Ag1 Nb1 Se2 (P63mc) by r²SCAN+rVV10 -> mass fraction released as Se in the first step 8.8 %